According to hybrid DFT (HSE06), Na3Ni(AsO4)(CO3) (P21/m) has a formation enthalpy of -1.70 eV/atom.
At the RPA@PBEsol level, NbCu2 (Immm) (remark: doubtful: it includes the strain energy of another functional's geometry) shows a formation enthalpy of 0.11 eV/atom.
At the r²SCAN+rVV10 level, Ca3SeO6 (R-3) shows a formation enthalpy of -2.46 eV/atom.
At the r²SCAN+rVV10 level, Ag5CdCl12 (P-1) shows a formation enthalpy of -0.70 eV/atom.